DFT results

[r²SCAN+rVV10] Te3Se [#152]: time between a hot electron's emissions of polar phonons = 146.4 fs, cooling rate of a hot electron by polar phonons = 0.038 eV/ps, mass of a hot electron = 0.143 mₑ, difference 1/ε∞ − 1/ε0 behind the cooling = 0.0108